DFT results

- RuPN (Pmn21): r2SCAN average nearest-neighbor distance for phosphorus atoms 1.693 angstrom